Computed values

PBEsol gives Al2Ga4As3P3 in P3m1 a unit cell volume of 257.5 Å³ and a number of formula units Z of 1.